Computed values

Be2Sn2P3Sb (C2, No. 5) | r²SCAN+SOC | hole effective mass (harmonic mean over directions): 0.179 mₑ